First-principles data

cerium copper silicide (CeCuSi) (space group P63/mmc, #194) by DFT (r2SCAN) -> energy above hull 0.0 meV/atom, cohesive energy 4.81 eV/atom, states at Fermi level 0.60 per eV per atom, unenhanced Sommerfeld coefficient 4.26 mJ/(mol K²), density 6.26 g/cm³
Mn-Ni compound Mn24Ni5 (space group C2, #5) by DFT (r2SCAN) -> energy above hull 149 meV/atom, cohesive energy 3.43 eV/atom, states at Fermi level 0.62 per eV per atom, unenhanced Sommerfeld coefficient 42.3 mJ/(mol K²), density 6.91 g/cm³
CrMnAs (space group P4/nmm) by DFT (r2SCAN) -> energy above hull 33 meV/atom, cohesive energy 3.49 eV/atom, states at Fermi level 0.16 per eV per atom, unenhanced Sommerfeld coefficient 1.11 mJ/(mol K²), density 6.25 g/cm³
La-Pt-Ag compound La4Pt2Ag5 (space group P2/m, #10) by DFT (r2SCAN) -> energy above hull 73 meV/atom, cohesive energy 4.34 eV/atom, states at Fermi level 0.64 per eV per atom, unenhanced Sommerfeld coefficient 16.5 mJ/(mol K²), density 8.93 g/cm³, formation energy with spin-orbit coupling -0.559 eV/atom